Crystal	Symmetry	Case	Method	Result
Br1 C3 N1	P21/m, No. 11	at 1 GPa	r²SCAN+D3(BJ)	lowest optical phonon at the zone centre (negative if imaginary) 48.30 cm⁻¹
Ga7 Te10 (01-12)	R32, No. 155	terminated by 2 Te over 2 Ga, from the bulk band edges	r²SCAN+rVV10	surface ionization energy 5.3 eV